- BiSbTe3 (space group P2/m, no. 10), hole carriers: HSE06 + spin-orbit coupling Seebeck coefficient at 300 K (doping 1e+18 per cm³) 245 μV/K, Seebeck coefficient at 300 K (doping 1e+19 per cm³) 262 μV/K, Seebeck coefficient at 300 K (doping 1e+20 per cm³) 109 μV/K
- Ge3Bi2Te6 (space group R3m, no. 160): BEEF-vdW density of states within about 0.4 eV of the Fermi level 0.246 states/eV per atom
- Sr4Bi2Sb (space group I-42d), Sn substituting for Sb, 1 in 4: vdW-DF3-opt1 density of states within about 0.4 eV of the Fermi level 0.664 states/eV per atom
- Cu2Fe2Br7 (space group C2/c): r2SCAN+U+rVV10 energy above hull 104 meV/atom, density 4.14 g/cm³